Simulation summary

Cs₂O₄U (space group Cmmm), neutral missing O atom (4-fold site), 28-site supercell | DFT (PBEsol) | average outward displacement of the defect's nearest neighbors: 0.185 Å | largest host-atom relaxation distance: 0.294 Å
NbPd₄ (space group I4/m), neutral missing Pd atom, 40-site supercell | r2SCAN meta-GGA | average outward displacement of the defect's nearest neighbors: -0.041 Å | largest host-atom relaxation distance: 0.089 Å
HfFe6Ga6 (space group Immm), neutral Ga vacancy (site 1 of 3), 26-atom cell | r2SCAN meta-GGA | average outward displacement of the defect's nearest neighbors: -0.052 Å | largest host-atom relaxation distance: 0.514 Å
Co₆FeP₄ (space group P6̄m2), neutral missing Co atom (4-fold site), 33-site supercell | DFT (PBEsol) (remark: not the ground state) | average outward displacement of the defect's nearest neighbors: -0.040 Å | largest host-atom relaxation distance: 0.484 Å